First-principles data

At the r²SCAN level, BaLa2MgO5 in Immm shows a conduction-band effective mass along c of 0.58 m_e, an electron effective mass along the b axis of 0.97 m_e and an electron effective mass along a of 2.0 m_e.
According to r2SCAN+rVV10, PtTl<sub>2</sub>BrCl<sub>3</sub> in Amm2, No. 38 has a conduction-band effective mass along c of 0.49 m_e, an electron effective mass along the b axis of 0.57 m_e and an electron effective mass along a of 2.5 m_e.